Calculated properties

| Formula | Functional | Remark | Static relative permittivity |
|---|---|---|---|
| Ge37Te30S19Se14 glass | r2SCAN meta-GGA | a learned potential made the glass | 15.079 |
| 60.3HfO2–18.6La2O3–9.6Ta2O5–11.5SiO2 glass (mol%) | r2SCAN meta-GGA | a learned potential made the glass | 18.008 |